Computed values

ZnGeO2 (P4/nmm, no. 129) by MACE-MPA-0 (machine-learned potential) => conventional cell volume (Z = 2) 118.8 Å³, volume per atom 14.84 Å³
Y2Sc3N5 (R-3m, no. 166) by DFT (PBEsol) => conventional cell volume (hexagonal axes) 372.4 Å³, number of formula units Z 3, volume per atom 12.41 Å³